{"formula": "rock-salt ZrN", "sg": "Fm-3m", "xc": "r2SCAN", "unit cell volume [Å³]": 96.23, "number of atoms in the cell": 8}
{"formula": "In₂MgSiN₄", "sg": "I4̄2m, no. 121", "xc": "r2SCAN", "unit cell volume (16 atoms) [Å³]": 207.1}
{"formula": "Mo3Ge", "sg": "P4/mmm", "xc": "r2SCAN+SOC", "unit cell volume [Å³]": 60.89, "number of atoms in the cell": 4}
{"formula": "Li3Ba2Sb4", "sg": "Ibam", "xc": "r2SCAN+rVV10", "unit cell volume (36 atoms) [Å³]": 1050}
{"formula": "PdNa₂Se₂", "sg": "Cmc2₁, no. 36", "xc": "r2SCANh", "unit cell volume (Z = 4) [Å³]": 448.2}
{"formula": "CrCoNa₂O₄", "sg": "P3̄m1, no. 164", "xc": "SevenNet-0 (machine-learned potential)", "unit cell volume [Å³]": 85.59, "number of formula units Z": 1, "volume per atom [Å³]": 10.70}
{"formula": "Zn₄CdO₅", "sg": "Cmc2₁, no. 36", "xc": "HSE06+D3", "unit cell volume [Å³]": 495.6, "number of atoms in the cell": 40, "volume per atom [Å³]": 12.39}
{"formula": "Zr₃CN₂", "sg": "P3̄m1, no. 164", "xc": "MACE-MPA-0 (machine-learned potential)", "unit cell volume [Å³]": 74.91, "number of formula units Z": 1}
{"formula": "Ru3Te5", "sg": "R-3m", "xc": "r2SCAN+rVV10", "unit cell volume (hexagonal axes) [Å³]": 555.8, "number of formula units Z": 3}
{"formula": "rock-salt AgBr", "xc": "PBE", "unit cell volume [Å³]": 199.0, "number of atoms in the cell": 8, "volume per atom [Å³]": 24.88}
{"formula": "SnO2", "sg": "P63/mmc", "xc": "PBE", "unit cell volume [Å³]": 367.7, "number of formula units Z": 4}
{"formula": "K₂TeO₃", "sg": "P321, no. 150", "xc": "MACE-MPA-0 (machine-learned potential)", "unit cell volume (Z = 2) [Å³]": 256.2, "volume per atom [Å³]": 21.35}
{"formula": "SnSi₅", "sg": "P3m1, no. 156", "xc": "PET-MAD-S 1.6 (machine-learned potential)", "unit cell volume (6 atoms) [Å³]": 134.2, "volume per atom [Å³]": 22.36}
{"formula": "Hg2SnS2Te", "sg": "P3m1", "xc": "PET-MAD-S 1.6 (machine-learned potential)", "unit cell volume (Z = 1) [Å³]": 146.9, "volume per atom [Å³]": 24.48}
{"formula": "Ta5W2", "sg": "R-3m", "xc": "r2SCAN", "unit cell volume (hexagonal axes, 21 atoms) [Å³]": 363.9}
{"formula": "IrReB", "sg": "P6₃mc, no. 186", "xc": "r2SCAN", "unit cell volume (6 atoms) [Å³]": 71.22}
{"formula": "Sb2TeSe2", "sg": "R3m", "xc": "r2SCAN", "unit cell volume (hexagonal axes) [Å³]": 452.7, "number of atoms in the cell": 15}
{"formula": "HfPtSe2Te2", "sg": "Pm", "xc": "BEEF-vdW", "unit cell volume (6 atoms) [Å³]": 168.7}
{"formula": "PbHgSSe", "sg": "P4/mmm", "xc": "r2SCAN", "unit cell volume [Å³]": 101.1, "number of atoms in the cell": 4}
{"formula": "Fe₃Sr₃O₈", "sg": "Pmmm, no. 47", "xc": "r2SCAN", "unit cell volume (Z = 1) [Å³]": 171.4}
{"formula": "Mg2SiSe4", "sg": "I-42m", "xc": "HSEsol", "unit cell volume [Å³]": 369.7, "number of formula units Z": 2}
{"formula": "CsRbPdSe2", "sg": "Imm2", "xc": "HSE06", "unit cell volume [Å³]": 314.3, "number of atoms in the cell": 10}
{"formula": "Na₂K", "sg": "Fd3̄m, no. 227", "xc": "r2SCAN+rVV10", "unit cell volume [Å³]": 1163, "number of atoms in the cell": 24, "volume per atom [Å³]": 48.45}
{"formula": "Cu₂Cs₂TeSe", "sg": "Pm, no. 6", "xc": "MACE-MPA-0 (machine-learned potential)", "unit cell volume (6 atoms) [Å³]": 244.1}
{"formula": "SnGeSeTe", "sg": "P4mm, no. 99", "xc": "LDA", "unit cell volume [Å³]": 105.9, "number of atoms in the cell": 4}
{"formula": "CdMgS₂", "sg": "P3m1, no. 156", "xc": "PBEsol+D3(BJ)", "unit cell volume [Å³]": 92.17, "number of formula units Z": 1}
{"formula": "PbSiO3", "sg": "I-4", "xc": "r2SCAN", "unit cell volume (40 atoms) [Å³]": 706.8}
{"formula": "Sn₁₂SrRb₁₀", "sg": "I4̄3m, no. 217", "xc": "r2SCAN", "unit cell volume [Å³]": 1932, "number of formula units Z": 2}
{"formula": "HgCdS₂", "sg": "Pmn2₁, no. 31", "xc": "PBEsol", "unit cell volume [Å³]": 201.3, "number of formula units Z": 2}
{"formula": "Na₄Sb₃Br₃", "sg": "Cm, no. 8", "xc": "PBE", "unit cell volume (Z = 2) [Å³]": 655.1, "volume per atom [Å³]": 32.75}
{"formula": "LaKSiS₄", "sg": "P2₁/m, no. 11", "xc": "r2SCAN", "unit cell volume [Å³]": 364.1, "number of formula units Z": 2}
{"formula": "InTe", "sg": "P6₃/mmc, no. 194", "xc": "PBE+D3(BJ)", "unit cell volume (8 atoms) [Å³]": 283.4}